Crystal & Space group & Functional & Remark & Reciprocal of the direction-averaged inverse hole effective mass [m₀] \\
\hline
Cu2HfS3 & C2/m & DFT (PBEsol) & doubtful & 0.924 \\